- chalcanthite (CuSO$_{4}$·5H$_{2}$O): r2SCAN+U+rVV10 E$_{form}$ -1.2 eV/atom [measured: formation enthalpy = -2279.7 kJ/mol for CuSO4(H2O)5 (chalcanthite, 298 K)]